- Na5As3 (P4/mmm, tetragonal): r²SCAN polarization contrast in reflectance at 555 nm 49 points